Simulation summary

## orthorhombic sodium tantalum oxide [Pnma]
PET-OMAD-S+D3(BJ) (machine-learned potential) results
cell volume: 230.2 Å³
number of atoms in the cell: 20

## Cr2OSe [R-3m]
DFT-PBEsol results
unit-cell volume (hexagonal axes): 161.7 Å³
number of atoms in the cell: 12

## CuP2Rb5 [P63/mmc]
r²SCAN+rVV10 results
unit cell volume (Z = 2): 551.0 Å³

## PrHoNi2P4 [Immm]
DFT-PBE results
unit cell volume (32 atoms): 551.0 Å³

## Mg6Mo2O9 [P-1]
r²SCAN+U results
cell volume V (Z = 3): 515.6 Å³

## CaPt3Sc2 [P4/mmm]
HSE12s results
volume of the conventional unit cell: 114.3 Å³
number of atoms in the cell: 6

## AlInLa [P-6m2]
DFT-PBEsol results
unit cell volume (3 atoms): 75.68 Å³
volume per atom: 25.23 Å³

## AsBr5F3Sb [P1]
r²SCAN+D4 results
unit cell volume: 286.3 Å³
number of formula units Z: 1

## BiGaGe7O18 [P-1]
DFT-r2SCAN results
volume of the conventional unit cell (54 atoms): 530.3 Å³

## Lu2CoGe6 [Amm2]
DFT-r2SCAN results
cell volume (18 atoms): 330.1 Å³
volume per atom: 18.34 Å³

## Mg3Ni2Rh [P4/mmm]
optB88-vdW results
unit cell volume (6 atoms): 86.45 Å³
volume per atom: 14.41 Å³

## B4Ge [R-3m]
DFT-r2SCAN results
cell volume (hexagonal axes, 45 atoms): 436.5 Å³

## BiClO2Zn [P21/m]
DFT-r2SCAN results
volume of the unit cell: 186.3 Å³
number of atoms in the cell: 10

## GePt4Si3 [Pm]
r²SCAN+SOC results
unit cell volume: 123.1 Å³
number of formula units Z: 1
volume per atom: 15.39 Å³

## Cd4SSeTe2 [Pmm2]
DFT-HSE06 results
volume of the conventional unit cell: 198.7 Å³
number of formula units Z: 1

## Cu2ErY [Fm-3m]
SevenNet-l3i5 (machine-learned potential) results
unit-cell volume (16 atoms): 330.2 Å³

## InGa2BP4 [Imm2]
DFT-HSE06 results
cell volume: 614.6 Å³
number of formula units Z: 4

## Cu2SeSiTe2 [Cc]
r²SCAN+rVV10 results
conventional cell volume: 571.7 Å³
number of atoms in the cell: 24

## L10 NiFe [P4/mmm]
SevenNet-0 (machine-learned potential) results
volume of the conventional unit cell (Z = 1): 22.60 Å³

## Mn2NiSi [I4/mmm]
DFT (LDA) results
unit cell volume (Z = 4): 168.7 Å³

## Al3Ru4Ti [Cmcm]
DFT-r2SCAN results
unit cell volume (32 atoms): 434.0 Å³
volume per atom: 13.56 Å³

## FeTa2Te6 [C2/m]
r²SCAN+rVV10 results
unit cell volume: 538.2 Å³
number of atoms in the cell: 18

## CrIr [P4/mmm]
DFT-r2SCAN results
unit cell volume (2 atoms): 27.22 Å³
volume per atom: 13.61 Å³

## C2SiSn [P-4m2]
PET-OMAD-S (machine-learned potential) results
unit cell volume: 51.53 Å³
number of formula units Z: 1